First-principles data

Compound, Symmetry, Case, Method, Remark, Result
Fe3Ni4, R3, -, r2SCAN meta-GGA, -, volume 11.2 Å³ per atom
USeCl, P-1, -, r2SCAN+rVV10 shifted to the HSE06 gap, -, refractive index at 589 nm at 36° to the c axis 2.73; index of refraction at 589 nm for light polarized almost perpendicular to the ac-plane 2.81; refractive index at 589 nm in a direction 36° from the a axis 3.18
silver cobalt oxide, P6_3/mmc, "Sr_Ag, 2a position (0, 0, 0), optimal growth conditions for forming this defect", r2SCAN with HSE06 band edges, further charges may be stable, formation energy at the VBM for charge state +1 2.05 eV
LaCrO3 (100) (Pnma)/Si3N4 (10-10) (P31c) interface, -, -, r2SCAN+rVV10 with HSE06 band edges, -, valence band step from Si3N4 to LaCrO3 -1.27 eV; conduction band step from Si3N4 to LaCrO3 -3.01 eV
ScZrZn, Cmcm, -, r2SCAN meta-GGA, -, average net Bader charge per Sc atom 1.39 e; average net Bader charge per Zr atom -0.24 e; average net Bader charge per Zn atom -1.15 e
SrZn5, Pnma, "(001)-oriented surface, top layer Zn, then Zn and SrZn2", r2SCAN meta-GGA, -, half the trace of the surface stress tensor (tensile positive) 0.9 N/m
Cr23C6-type Fe23B6, -, -, r2SCAN meta-GGA, -, ω_p 2.60 eV; rms Fermi velocity ⟨v_F²⟩^(1/2) 2.39 ×10⁵ m/s; figure of merit ρ_0λ 21.9 ×10⁻¹⁶ Ω m²; transport spin polarisation 62 %
HfCuAl, P4/nmm, -, SevenNet-l3i5 (machine-learned potential), -, lowest zone-centre optic mode frequency (negative when imaginary) 75.19 cm-1
Eu2P3O10, Cm, -, r2SCAN meta-GGA, -, Fermi-level density of states 0.74 per eV per atom
Ba6HfO8, Fm-3m, -, HSE06 hybrid DFT, -, lattice parameter a 10.74 Å; density ρ 6.062 g/cc; avg. NN distance r_NN 2.433 Å; average distance between Ba and its 6 nearest neighbours 2.721 Å
Cs2BaCd2Te4, C2/m, -, ωB97X, -, theoretical electronic band gap 6.24 eV
Mg3In2Ga, Cmmm, -, r2SCAN meta-GGA, -, L* (CIELAB colour) 92; a* (CIELAB colour) -3; b* (CIELAB color) -1; C* (CIELAB color) 4
cubic perovskite GeTiO3, -, -, HSE06 hybrid DFT, -, lattice parameter a 3.841 Å; density ρ 4.938 g/cc; avg. NN distance r_NN 2.079 Å
Mg3Rh2Cu, P4/mmm, -, r2SCAN meta-GGA, -, modulus of rigidity (G) 56.1 GPa; Young's modulus (Y) 143 GPa; ν 0.28; density ρ 6.37 g/cc; bulk modulus B 107 GPa; universal anisotropy index A^U 0.57
SrYCr2O8, F222, -, r2SCAN+U, -, theoretical electronic band gap 0.11 eV
TiTaCoAl5, P4/mmm, -, HSE06 hybrid DFT, not the ground state, lowest zone-centre optic mode frequency (negative when imaginary) 137.8 cm-1